Calculated properties

| Formula | Space group | Method | Result |
|---|---|---|---|
| Ga2AsP(001)–HfRh3 interface | - | DFT (r2SCAN) | specific interface energy γ_i 0.17 J/m² |
| La4Ag | I4/mmm, tetragonal | DFT (r2SCAN) | ε_2 at 3 eV excluding the intraband (Drude) term 8.4; ε_2 at 5 eV excluding the intraband (Drude) term 3.6 |